As2 Ca2 Sb1 (P4/mbm) by r2SCAN+rVV10 → unscreened Drude plasma frequency ħω_p 3.15 eV, minimum Drude plasma frequency over polarization directions 2.26 eV, ħω of the lowest plasmon 1.68 eV, width of the transparency window above the plasmon 0.11 eV, localized surface plasmon resonance quality factor −ε1/ε2 at 633 nm 0.08, solar absorptance αs (opaque) 42 %
MgTa3B8 (magnesium tantalum boride) (P6/mmm) by r2SCAN meta-GGA → unscreened Drude plasma frequency ħω_p 5.33 eV, minimum Drude plasma frequency over polarization directions 4.19 eV, localized surface plasmon resonance quality factor −ε1/ε2 at 633 nm 0.39, solar absorptance αs (opaque) 35 %, luminous transmittance T_lum for a 10 nm thin film 29 %, mean interband ε″ (800–2500 nm) 48
Co-Au-Sn compound Co2AuSn4 (R-3m) by r2SCAN meta-GGA → unscreened Drude plasma frequency ħω_p 4.96 eV, minimum Drude plasma frequency over polarization directions 3.15 eV, ħω of the lowest plasmon 14.70 eV, solar absorptance αs (opaque) 43 %, luminous transmittance T_lum for a 10 nm thin film 21 %, width of the hyperbolic region 0.00 eV
Ba-Mg-Au-Al compound Ba2MgAu3Al4 (P-4m2) by r2SCAN meta-GGA → unscreened Drude plasma frequency ħω_p 4.01 eV, minimum Drude plasma frequency over polarization directions 2.93 eV, ħω of the lowest plasmon 11.13 eV, localized surface plasmon resonance quality factor −ε1/ε2 at 633 nm 0.38, solar absorptance αs (opaque) 38 %, luminous transmittance T_lum for a 10 nm thin film 31 %
Zr3ZnS (Cmcm) by r2SCAN meta-GGA → unscreened Drude plasma frequency ħω_p 3.05 eV, minimum Drude plasma frequency over polarization directions 2.35 eV, ħω of the lowest plasmon 17.56 eV, solar absorptance αs (opaque) 46 %, luminous transmittance T_lum for a 10 nm thin film 27 %, width of the hyperbolic region 0.00 eV
Ti2NbC3 (titanium niobium carbide) (Pnma) by r2SCAN meta-GGA → unscreened Drude plasma frequency ħω_p 4.84 eV, minimum Drude plasma frequency over polarization directions 4.48 eV, ħω of the lowest plasmon 12.17 eV, solar absorptance αs (opaque) 51 %, luminous transmittance T_lum for a 10 nm thin film 31 %, width of the hyperbolic region 0.00 eV
CaAg2In5 (Immm) by r2SCAN meta-GGA → unscreened Drude plasma frequency ħω_p 5.18 eV, minimum Drude plasma frequency over polarization directions 4.60 eV, ħω of the lowest plasmon 10.51 eV, localized surface plasmon resonance quality factor −ε1/ε2 at 633 nm 0.94, solar absorptance αs (opaque) 26 %, luminous transmittance T_lum for a 10 nm thin film 18 %
HfNi2P2 (P-3m1) by r2SCAN meta-GGA → unscreened Drude plasma frequency ħω_p 4.17 eV, minimum Drude plasma frequency over polarization directions 3.99 eV, ħω of the lowest plasmon 20.64 eV, solar absorptance αs (opaque) 46 %, luminous transmittance T_lum for a 10 nm thin film 33 %, width of the hyperbolic region 0.00 eV
V6Mo5Si (Immm) by r2SCAN meta-GGA → unscreened Drude plasma frequency ħω_p 3.96 eV, minimum Drude plasma frequency over polarization directions 3.63 eV, ħω of the lowest plasmon 12.92 eV, localized surface plasmon resonance quality factor −ε1/ε2 at 633 nm 0.08, solar absorptance αs (opaque) 35 %, luminous transmittance T_lum for a 10 nm thin film 15 %
BaLaAuSi3 (barium lanthanum gold silicide) (Fmmm) by r2SCAN meta-GGA → unscreened Drude plasma frequency ħω_p 2.50 eV, minimum Drude plasma frequency over polarization directions 1.96 eV, ħω of the lowest plasmon 12.37 eV, solar absorptance αs (opaque) 54 %, luminous transmittance T_lum for a 10 nm thin film 26 %, width of the hyperbolic region 0.00 eV
Sc-Ti-Al compound ScTiAl2 (P4/mmm) by r2SCAN meta-GGA → unscreened Drude plasma frequency ħω_p 3.75 eV, minimum Drude plasma frequency over polarization directions 2.49 eV, ħω of the lowest plasmon 15.35 eV, solar absorptance αs (opaque) 44 %, luminous transmittance T_lum for a 10 nm thin film 25 %, width of the hyperbolic region 0.00 eV
Ag-Zn-Al compound Ag5ZnAl (Cmcm) by r2SCAN meta-GGA → unscreened Drude plasma frequency ħω_p 6.34 eV, minimum Drude plasma frequency over polarization directions 5.94 eV, ħω of the lowest plasmon 8.82 eV, localized surface plasmon resonance quality factor −ε1/ε2 at 633 nm 1.0, solar absorptance αs (opaque) 24 %, luminous transmittance T_lum for a 10 nm thin film 28 %